{"formula": "trigonal Ge₃Sn", "sg": "P3m1", "xc": "DFT (PBEsol)", "unit cell volume [Å³]": 205.6, "number of atoms in the cell": 8}
{"formula": "metacinnabar (HgS)", "xc": "PET-OMAD-S (machine-learned potential)", "unit cell volume [Å³]": 202.6, "number of formula units Z": 4, "volume per atom [Å³]": 25.33}
{"formula": "orthorhombic PtCdO₃", "sg": "Pnma", "xc": "r2SCAN meta-GGA", "unit cell volume (20 atoms) [Å³]": 229.4, "volume per atom [Å³]": 11.47}
{"formula": "MgAl3", "sg": "P63/mmc", "xc": "DFT (PBEsol)", "unit cell volume (8 atoms) [Å³]": 140.4, "volume per atom [Å³]": 17.55}
{"formula": "hexagonal MgRbH₃", "sg": "P6₃/mmc", "xc": "r2SCAN meta-GGA", "unit cell volume [Å³]": 294.2, "number of formula units Z": 4}
{"formula": "orthorhombic RuYbSe₃", "sg": "Pnma", "xc": "DFT (PBEsol)", "unit cell volume (20 atoms) [Å³]": 395.0, "volume per atom [Å³]": 19.75}
{"formula": "monoclinic HfCl₂I₂", "sg": "P2/c", "xc": "rVV10", "unit cell volume [Å³]": 342.1, "number of formula units Z": 2}
{"formula": "CdTiO3", "sg": "R-3c", "xc": "SevenNet-0 (machine-learned potential)", "unit cell volume (hexagonal axes) [Å³]": 343.9, "number of formula units Z": 6}